Simulation summary

Formula; Symmetry; Method; Result
Cs₂S (dicesium sulfide); P3̄m1; r²SCAN+rVV10; "lowest optical vibration at Γ 68 cm⁻¹; highest vibration at Γ, with the longitudinal shift 210 cm⁻¹; least principal static permittivity 7.53"
Tl₂Au₂ThTe₄; C2/m; r²SCAN+rVV10; "lowest optical vibration at Γ 13 cm⁻¹; top vibration frequency 156 cm⁻¹"
NaTlO; R3̄m; r²SCAN+rVV10; "lowest optical vibration at Γ 34 cm⁻¹; highest vibration at Γ, with the longitudinal shift 417 cm⁻¹; lowest polar vibration 88 cm⁻¹; static birefringence 1.04"
CdSn2Br6; R-3m; r²SCAN+rVV10; "lowest optical vibration at Γ 16 cm⁻¹; highest vibration at Γ, with the longitudinal shift 185 cm⁻¹; mean frequency of the polar vibrations 51 cm⁻¹"
Cs₂MoSe₄; Pnma; r²SCAN+rVV10; "lowest optical vibration at Γ 19 cm⁻¹; highest vibration at Γ, with the longitudinal shift 367 cm⁻¹"
CsCuI4; Cm; r²SCAN+rVV10; "lowest optical vibration at Γ 32 cm⁻¹; highest vibration at Γ, without the longitudinal shift 177 cm⁻¹"
Fe₃PtN; Pm3̄m; r²SCAN; "lowest optical vibration at Γ 145 cm⁻¹; highest vibration at Γ, without the longitudinal shift 673 cm⁻¹"
MgIn₂Se₄ (magnesium indium selenide); R3̄m; r²SCAN+rVV10; "lowest optical vibration at Γ 27 cm⁻¹; highest vibration at Γ, with the longitudinal shift 291 cm⁻¹"
Zr3Pt; Pm-3n; r²SCAN+rVV10; "lowest optical vibration at Γ 95 cm⁻¹; highest vibration at Γ, without the longitudinal shift 238 cm⁻¹"
SnI₂ (stannous iodide); Pnma; r²SCAN+rVV10; "lowest optical vibration at Γ 21 cm⁻¹; highest vibration at Γ, with the longitudinal shift 151 cm⁻¹"
tetradymite (Bi2Te2S); R-3m; r²SCAN+rVV10; "lowest optical vibration at Γ 36 cm⁻¹; highest vibration at Γ, with the longitudinal shift 228 cm⁻¹; mean frequency of the polar vibrations 84 cm⁻¹"
CsSn₂Br₅; Ima2; r²SCAN+rVV10; "lowest optical vibration at Γ 30 cm⁻¹; highest vibration at Γ, with the longitudinal shift 187 cm⁻¹; mean frequency of the polar vibrations 37 cm⁻¹"
BiSeBr (bismuth selenide bromide); Pnma; r²SCAN+rVV10; "lowest optical vibration at Γ 23 cm⁻¹; highest vibration at Γ, with the longitudinal shift 196 cm⁻¹; mean frequency of the polar vibrations 56 cm⁻¹"
LaHI₂; P6₃/mmc; r²SCAN+D4; "lowest optical vibration at Γ 14 cm⁻¹; highest vibration at Γ, with the longitudinal shift 954 cm⁻¹"
LiAsTe₂; C2/c; r²SCAN+rVV10; "lowest optical vibration at Γ -73 cm⁻¹; highest vibration at Γ, with the longitudinal shift 245 cm⁻¹"
RbGeCl₃ (rubidium germanium trichloride); R3c; r²SCAN+rVV10; "lowest optical vibration at Γ 35 cm⁻¹; highest vibration at Γ, with the longitudinal shift 314 cm⁻¹; mean frequency of the polar vibrations 78 cm⁻¹"
Tl₂HgSnTe₄; I4̄2m; r²SCAN+rVV10; "lowest optical vibration at Γ 24 cm⁻¹; highest vibration at Γ, with the longitudinal shift 192 cm⁻¹"
RbBF₄ (rubidium fluoroborate); F4̄3m; r²SCAN+rVV10; "lowest optical vibration at Γ -31 cm⁻¹; highest vibration at Γ, with the longitudinal shift 1147 cm⁻¹"
K₂AuBi; Cmcm; r²SCAN+rVV10; "lowest optical vibration at Γ 24 cm⁻¹; highest vibration at Γ, with the longitudinal shift 160 cm⁻¹; mean frequency of the polar vibrations 37 cm⁻¹"
ScOI (scandium oxyiodide); C2/m; r²SCAN+rVV10; "lowest optical vibration at Γ 24 cm⁻¹; highest vibration at Γ, with the longitudinal shift 617 cm⁻¹"
orthorhombic silicon monophosphide; Cmc2₁; r²SCAN+rVV10; "lowest optical vibration at Γ 30 cm⁻¹; highest vibration at Γ, with the longitudinal shift 553 cm⁻¹"
gamma-Na2BeF4; Pnma; r²SCAN+rVV10; "lowest optical vibration at Γ 59 cm⁻¹; highest vibration at Γ, with the longitudinal shift 947 cm⁻¹"
Li₄BaCd; Cmcm; r²SCAN; "lowest optical vibration at Γ 34 cm⁻¹; highest vibration at Γ, without the longitudinal shift 326 cm⁻¹; frequency of Ba in step with its own copies 58 cm⁻¹"
Na₂ZrSe₃; C2/m; r²SCAN+rVV10; "lowest optical vibration at Γ 65 cm⁻¹; highest vibration at Γ, with the longitudinal shift 263 cm⁻¹"